| formula | space group | method | result |
|---|---|---|---|
| Hg₂Ge₂B₄O₁₁ | P1 | GGA-PBE | volume of the unit cell 460.4 Å³; number of atoms in the cell 19; volume per atom 24.23 Å³ |
| Ti₄PtPd₃Si₈ | Pm | PET-MAD-S 1.6 (machine-learned potential) | cell volume V (16 atoms) 234.3 Å³; volume per atom 14.64 Å³ |
| Cs₂CeTe₃O₁₂ | R3̄m | r²SCAN | unit cell volume (hexagonal axes, 54 atoms) 886.1 Å³; volume per atom 16.41 Å³ |
| Ba2YTaO6 | C2/m | GGA-PBEsol | unit cell volume (20 atoms) 296.3 Å³; volume per atom 14.82 Å³ |